Task: estimate the r2SCAN result for Pd5CaSb3 (space group Cmcm).
Answer: PDOS(EF) of calcium 3d orbitals per eV per atom of Ca 0.24, PDOS(EF) of palladium 4d orbitals per eV per atom of Pd 0.27, PDOS(EF) of antimony 5s orbitals per eV per atom of Sb 0.038 and PDOS(EF) of antimony 5p orbitals per eV per atom of Sb 0.50

Q: What does r2SCAN give for Yb5Pt3 (space group P63/mcm)?
A: The absorption cross section per particle volume (C_abs/V) for a small sphere immersed in water, 400 to 700 nm is 20 μm²/μm³ and the absorption cross section per particle volume (C_abs/V) for a small sphere immersed in water, 700 to 1350 nm is 5.1 μm²/μm³.

Task: estimate the r2SCAN result for Zn2MgTeO6 (space group C2/c).
Answer: average volume per atom 12.5 A^3/atom

Q: What does r2SCAN+U give for iron(II) orthogermanate (Fe2GeO4) (space group I41/a)?
A: The ΔEf is -1.72 eV/atom.